* GeAs2Te4 (I4/mmm, #139): r²SCAN magnetic moment 0.00 Bohr magnetons per atom
* Bi3SbTe6 (Cm, #8), two-dimensional (2D) nanosheet, 1-layer slab: PBE+D3(BJ) cleavage energy E_cl 0.45 J m-2
* rock-salt RbF (Fm-3m): GGA-PBEsol shear modulus (VRH average) 14.66 GPa, modulus of elasticity (Hill average) 37.75 GPa, C11 61.50 GPa, C12 13.64 GPa, C44 10.44 GPa [experimental value: shear modulus = 13 GPa (rocksalt), Young's modulus = 33.35 GPa (NaCl structure, polycrystal, 298 K, Voigt-Reuss-Hill average of single-crystal constants, from single-crystal elastic constants), C11 = 57 GPa (rock salt, single crystal), C12 = 12.55 GPa (NaCl structure, single crystal, adiabatic, extrapolated to 0 K), C44 = 9.1 GPa (rock salt, single crystal)]
* Ag5HgSbO6 (P-31c, #163): r²SCAN+rVV10 average volume per atom 14.3 Å³/atom
* TaSe2 (P6_3/mmc, #194), two-dimensional (2D) nanosheet, layer count 3: optB88-vdW cleavage energy E_cl 0.42 J m-2
* Ca2RhH5 (I4mm): r²SCAN magnetic moment 0.00 Bohr magnetons per atom
* MoVN2 (P-6m2, #187): r²SCAN ρλ figure of merit for basal-plane transport 8.190 10⁻¹⁶ Ω m², (ρλ)_c 90.22 10⁻¹⁶ Ω m²
* AuCl (P42/ncm): r²SCAN m_e* 1.18 m0
* Nb3TeI4Cl3 (P3m1, #156): r²SCAN+rVV10 magnetic moment 0.00 Bohr magnetons per atom
* AgBP2S6 (C2), sheet, 1 layer: r²SCAN+rVV10 cleavage energy E_cl 0.23 J m-2
* TiCuAl (I4mm, #107): EAM (force field) (remark: doubtful: it relaxed to a cell whose proportions differ from the given one's by over 8%; without LO-TO splitting) highest Γ-point phonon frequency 261 1/cm
* CsAgTe (Cmce): r²SCAN+rVV10 average volume per atom 38.6 Å³/atom
* W2SiP (P-6m2, #187): r²SCAN average volume per atom 14.7 Å³/atom
* La2Pt2BiSb (P-4m2): GGA-PBEsol average volume per atom 26.4 Å³/atom
* HfSiSn2O8 (Immm, #71): AM05 (remark: doubtful: it includes the strain energy of another functional's geometry) enthalpy of mixing ΔH_mix from the Cmmm end members HfSnO4 and SiSnO4 34.89 meV atom⁻¹
* Cs2TaSbTe2 (Cmcm, #63): GGA-PBE mass density 4.29 g/cm3, E_hull (compound itself excluded from the hull) 161 meV atom⁻¹, cohesive energy (E_coh) 3.36 eV/atom
* InAl5N6 (Cm, #8), Pb-for-Al substitution (site 4 of 5), site fraction 1/10: GGA-PBE (remark: doubtful: it includes the strain energy of another functional's geometry) energy of substitution 5.53 eV
* NaGaGeO4 (I-4, #82): r²SCAN (remark: without LO-TO splitting) highest Γ-point phonon frequency 846 1/cm
* Ac3CuCl3 (Pm-3m): r²SCAN+rVV10 mass density 6.17 g/cm3, E_hull (compound itself excluded from the hull) 107 meV atom⁻¹, cohesive energy (E_coh) 4.42 eV/atom, electronic DOS g(E_F) 0.88 per eV per atom
* Al4PAsSb2 (Pm, #6): PBEsol+D3(BJ) calculated direct gap E_g,dir 0.708 eV
* Mg5ZnO6 (Cmmm): SevenNet-0 (machine-learned potential) average volume per atom 9.7 Å³/atom
* CuCN (R3m): HSE calculated smallest direct gap 4.82 eV, mass density 2.15 g/cm3 [experimental value: CuCN (monoclinic): density = 2.9 g/cm³]
* Na3TbTl4 (I-4m2): PBEsol, Reuss's bound at 300 K Reuss-averaged bulk modulus at 300 K (PBEsol) 30.7 GPa
* CoCl2 (I-42d, #122): r²SCAN+U largest atomic magnetic moment 2.58 μB, saturation magnetization 0.00 T, energy change from FM to the most stable non-FM ordering -22 meV per magnetic atom [experimental value: CoCl2 (rhombohedral, R-3m): ordered moment = 3.1 μB (for Co, neutron diffraction)]
* rock-salt ScAs (Fm-3m), at 8 GPa: GGA-PBEsol electronic DOS in a window of about ±0.2 eV centered on the Fermi energy 0.137 states/eV per atom, directionally averaged bare plasma frequency 3.450 eV, direction-averaged ρλ 32.50 10⁻¹⁶ Ω m²
* Rb4Br3Cl (Pm-3m): PET-OMAD-S (machine-learned potential) polycrystalline transverse sound velocity 1.496 km/s, θ_D^el 146.5 K
* CsHfF5 (C2/m, #12): r²SCAN E_form -3.82 eV/atom
* B2 LaCd: PET-OMAD-S (machine-learned potential) (remark: without LO-TO splitting) highest Γ-point phonon frequency 99 1/cm
* ferroelectric perovskite CdTiO3 (Pna2_1, #33): r²SCAN mass density 6.27 g/cm3, E_hull (compound itself excluded from the hull) 26 meV atom⁻¹, cohesive energy (E_coh) 5.38 eV/atom [experimental value: CdTiO3 (orthorhombic, Pnma): density = 6.5 g/cm³ (298 K)]
* SrCd2Ge2 (I4/mmm, #139): optB88-vdW electronic DOS in a window of about ±0.2 eV centered on the Fermi energy 0.403 states/eV per atom
* Gd2Cr3Pt15 (R-3m): r²SCAN mass density 17.69 g/cm3, cohesive energy (E_coh) 5.74 eV/atom, electronic DOS g(E_F) 0.99 per eV per atom
* β-Li3AsO4: r²SCAN magnetic moment 0.00 Bohr magnetons per atom